formula  symmetry  case  method  remark  result
Ba1 Fe2 Se4  #87  (101) facet, 8.6 Å slab  vdW-DF-cx  not the ground state; doubtful  N(E) within ~0.2 eV of EF 0.982 states/eV per atom
double perovskite Sr2MgUO6  -  (011) facet  r2SCAN  -  surface energy γ 1.14 J m⁻²
Ge1 Ni1 O3  #148  R-3 configuration, 25% heteroatomic pairs  PBEsol+DMFT  -  maximum dynamically screened moment of a d shell in the paramagnetic state 1.885 μ_B; largest instantaneous d-shell magnetic moment 1.917 μ_B
thortveitite-type magnesium pyrophosphate  -  -  r2SCAN  -  elastic tensor component C46 0.5 GPa